DFT results

Ni₅Zn₄ [I4/mmm, No. 139] by DFT (r2SCAN) → log moment slope with log volume 4.83, hydrostatic bulk modulus 160 GPa
FeNi₃Al₄ [P4/mmm, No. 123] by DFT (r2SCAN) → log moment slope with log volume 1.85, hydrostatic bulk modulus 155 GPa
MnCo₃B₄ [Pm, No. 6] by DFT (r2SCAN) → log moment slope with log volume 3.79, hydrostatic bulk modulus 264 GPa
V₂NiPd [P4/mmm, No. 123] by DFT (r2SCAN) → log moment slope with log volume 6.29, hydrostatic bulk modulus 184 GPa